Crystal, Space group, Theory, Remark, Result
LuAuOS, "Cmme, no. 67", DFT-HSE06, -, density ρ 10.13 g/cc; average distance from each atom to its closest neighbor 2.308 Å; unit cell dimension a 5.505 Å; lattice constant b 5.531 Å; c-axis lattice parameter 9.047 Å; ⟨d⟩ from the Lu site to its 4 NNs 2.218 Å
ordered RbNaAgSb0.5P0.5, "Pm, no. 6", DFT-PBEsol, -, density ρ 4.280 g/cc; average distance from each atom to its closest neighbor 2.857 Å; unit cell dimension a 5.919 Å; lattice constant b 5.743 Å; c-axis lattice parameter 6.918 Å; angle between the a and c axes of the conventional cell 105.0 degrees
YZnGa3, "I4mm, no. 107", DFT-r2SCAN, -, density ρ 6.54 g/cc
amorphous Zn64Sn31Ga5 oxide, -, r2SCAN+rVV10, a learned potential made the glass, density ρ 6.11 g/cc
Ti2Mn3Fe, P63/mmc, DFT-r2SCAN, -, density ρ 6.65 g/cc; cohesive energy per atom 4.05 eV per atom; total density of states (TDOS) at EF 0.70 per eV per atom
BaCeCo2O6, "P4/mmm, no. 123", DFT-PBEsol, -, density ρ 7.468 g/cc; average distance from each atom to its closest neighbor 2.039 Å; unit cell dimension a 3.811 Å; c-axis lattice parameter 7.521 Å; ⟨d⟩ from the Co site to its 6 NNs 1.906 Å
InMoO3, "Pnma, no. 62", r2SCAN+U, -, density ρ 7.17 g/cc; E_compound − E_competing phases 71 meV atom⁻¹
Mg7Al22O40, C2, DFT-r2SCAN, -, density ρ 3.58 g/cc; E_compound − E_competing phases 29 meV atom⁻¹; cohesive energy per atom 6.21 eV per atom
"melt-quenched amorphous SiZrON (30.4 at.% Si, 8.1 at.% Zr, 30.8 at.% O and 30.8 at.% N)", -, r2SCAN+rVV10, a learned potential made the glass, density ρ 3.369 g/cc; elastic modulus 139.031 GPa; average cation coordination 4.360; average distance between bonded atoms 1.814 Å; energy of formation ΔEf -2.057 eV per atom
CaY, "R-3m, no. 166", DFT-r2SCAN, -, density ρ 2.86 g/cc
NiBTe3, "C2/m, no. 12", r2SCAN+rVV10, -, density ρ 6.70 g/cc; E_compound − E_competing phases 88 meV atom⁻¹; cohesive energy per atom 3.80 eV per atom; total density of states (TDOS) at EF 0.31 per eV per atom
LiHoGe, "P-62m, no. 189", DFT-r2SCAN, -, density ρ 6.78 g/cc; E_compound − E_competing phases -87 meV atom⁻¹; total density of states (TDOS) at EF 0.04 per eV per atom
CaCoN, P42/mmc, DFT-r2SCAN, -, density ρ 4.20 g/cc; cohesive energy per atom 4.58 eV per atom
CuAsF6, "R-3, no. 148", r2SCAN+rVV10, -, density ρ 4.33 g/cc; cohesive energy per atom 3.61 eV per atom
Ge2WO7, "C222_1, no. 20", r2SCAN+rVV10, -, density ρ 7.36 g/cc; E_compound − E_competing phases 90 meV atom⁻¹; cohesive energy per atom 5.63 eV per atom
Ba4MgSi2N6, Fddd, r2SCAN+rVV10, -, density ρ 5.25 g/cc; E_compound − E_competing phases -10 meV atom⁻¹; cohesive energy per atom 5.00 eV per atom
Ba2HgSe2, "Cmcm, no. 63", DFT-r2SCAN, -, density ρ 5.82 g/cc; E_compound − E_competing phases 102 meV atom⁻¹; cohesive energy per atom 3.73 eV per atom
Ca8In3, "P-1, no. 2", DFT-r2SCAN, -, density ρ 3.01 g/cc
AgCd2GaTe4, I-42m, r2SCAN+rVV10, -, density ρ 5.86 g/cc; E_compound − E_competing phases 6 meV atom⁻¹; cohesive energy per atom 2.76 eV per atom
ordered BeGe0.5Si0.5P2, "I-4, no. 82", r2SCAN+rVV10, -, density ρ 2.97 g/cc; E_compound − E_competing phases 0 meV atom⁻¹; cohesive energy per atom 4.25 eV per atom
La4FeO8, "Cmmm, no. 65", r2SCAN+U, -, density ρ 6.73 g/cc
Sr7CaMnFe7O24, "R3m, no. 160", r2SCAN+U, -, density ρ 5.45 g/cc
Ca2InGa2GeSi2O12F, "P2_1/m, no. 11", DFT-r2SCAN, -, density ρ 4.49 g/cc; E_compound − E_competing phases 27 meV atom⁻¹; cohesive energy per atom 5.54 eV per atom
amorphous Ge18Nb11La7Te64 oxide, -, r2SCAN+rVV10, a learned potential made the glass, density ρ 5.261 g/cc; elastic modulus 52.161 GPa; average cation coordination 4.633; average distance between bonded atoms 2.006 Å; energy of formation ΔEf -1.610 eV per atom